[rVV10] S₂Se₂SnTa (space group C2/m, No. 12): unit-cell volume (12 atoms) = 277.7 Å³, volume per atom = 23.14 Å³
[r2SCAN meta-GGA] Al₂SSeSrTe₂ (space group R3m, No. 160): unit cell volume (hexagonal axes, Z = 3) = 658.4 Å³
[r2SCAN meta-GGA] Hf2Co3Si4 (space group Cmce): unit cell volume (36 atoms) = 469.1 Å³
[r2SCAN meta-GGA] Fe5AlB4 (space group Pmmm): unit cell volume (Z = 1) = 90.10 Å³, volume per atom = 9.010 Å³
[r2SCAN meta-GGA] CsH2PO3 (space group P21/c): unit cell volume = 906.1 Å³, number of formula units Z = 8
[HSE06 hybrid DFT] Cu2SiS3 (space group Cmc21): volume of the conventional unit cell = 428.6 Å³, number of atoms in the cell = 24, volume per atom = 17.86 Å³
[PET-MAD-S 1.6 (machine-learned potential)] CaHgGe (space group Pnma): unit cell volume (Z = 4) = 279.6 Å³
[r2SCAN meta-GGA] As₂Ca₃O₆ (space group R3̄, No. 148): unit-cell volume (hexagonal axes, Z = 3) = 460.7 Å³
[r2SCAN+rVV10] Ge₄Ni₄Y₃ (space group Immm, No. 71): unit cell volume (22 atoms) = 362.7 Å³, volume per atom = 16.49 Å³
[DFT-LDA] Al₄As₄InSb (space group R3m, No. 160): volume of the conventional unit cell (hexagonal axes) = 744.6 Å³, number of formula units Z = 3
[PBE+D3(BJ)] BiSbTe₃ (space group C2/m, No. 12): cell volume = 634.7 Å³, number of formula units Z = 4
[r2SCAN+rVV10] Cs₂PaSe₄U (space group P2/m, No. 10): unit-cell volume = 261.7 Å³, number of formula units Z = 1
[MACE-MPA-0 (machine-learned potential)] Cu₄Ga₂ScZr (space group P6̄m2, No. 187): volume of the unit cell = 125.0 Å³, number of formula units Z = 1
[HSE06 hybrid DFT] V2WMoSi4 (space group Pmm2) (remark: doubtful: it relaxed to a cell whose proportions differ from the given one's by over 8%): volume of the unit cell = 110.8 Å³, number of formula units Z = 1
[rev-vdW-DF2] PdSe₃Sn (space group C2/m, No. 12): conventional cell volume (Z = 4) = 528.8 Å³
[EAM (force field)] AlCu₂Pt (space group P4/mmm, No. 123) (remark: doubtful: it relaxed to a cell whose proportions differ from the given one's by over 8%): unit cell volume = 52.65 Å³, number of formula units Z = 1
[GGA-PBE] Ge₃Ni₆Si₃Zr (space group P6̄m2, No. 187): unit cell volume (Z = 1) = 170.3 Å³
[HSE06 hybrid DFT] Ca₃HfN₆Zr₂ (space group C2/m, No. 12): unit cell volume (24 atoms) = 314.8 Å³
[SevenNet-l3i5 (machine-learned potential)] In4GaAs4Sb (space group Imm2): unit cell volume = 594.9 Å³, number of formula units Z = 2
[GGA-PBEsol] AsCo₂LaSi (space group I4mm, No. 107): unit-cell volume (10 atoms) = 160.1 Å³
[GGA-PBEsol] BaMoS₃ (space group P6₃/mmc, No. 194): volume of the unit cell (Z = 2) = 219.0 Å³
[SevenNet-0 (machine-learned potential)] CaCl₄Zn (space group I4₁/a, No. 88): cell volume V (24 atoms) = 583.6 Å³
[PET-OMat-S (machine-learned potential)] Ag₂Cl₃Cs₃I₂ (space group I4/mmm, No. 139): unit-cell volume (Z = 2) = 853.5 Å³
[SG4] O₂S (space group Ima2, No. 46): volume of the conventional unit cell (Z = 8) = 658.4 Å³